First-principles data

PET-OMat-S (machine-learned potential) predicts that Co4TaTi3 (R-3m) has a volume of the unit cell (hexagonal axes) of 323.0 Å³ and a number of atoms in the cell of 24.
GFN1-xTB (tight binding) gives Ga3InN4 (Amm2) a volume of the unit cell of 221.5 Å³, a number of formula units Z of 2 and a volume per atom of 13.85 Å³.
r2SCAN meta-GGA gives Ru3Ta2 (C2/m) a volume of the unit cell (20 atoms) of 306.4 Å³ and a volume per atom of 15.32 Å³.
optB88-vdW gives ZrN (P63/mmc) a volume of the unit cell of 48.93 Å³ and a number of formula units Z of 2.